Calculated properties

Formula  Space group  Theory  Result
Ba2Si5N8  Pmn21  r²SCAN  volume of the unit cell 378.3 Å³; number of atoms in the cell 30
LaHf2Ir2  I4/mmm  r²SCAN  volume of the unit cell (Z = 2) 224.1 Å³
α2-Ti3Ga  -  GGA-PBEsol  volume of the unit cell (Z = 2) 125.4 Å³
W2PtNi  C2/m  GGA-PBE  volume of the unit cell 118.4 Å³; number of atoms in the cell 8